Within r2SCAN+rVV10, La2CdBi4 (P-4m2) is found to have a mean E_vac for a set of vacancies of 1.43 eV.

Within r²SCAN, Tc2FeSi (technetium iron silicide) (Pmn2_1, orthorhombic) is found to have a mean E_vac for a set of vacancies of 1.59 eV.

Within r²SCAN, intermetallic FeCo2Al8 (Immm, orthorhombic) is found to have a mean E_vac for a set of vacancies of 0.21 eV.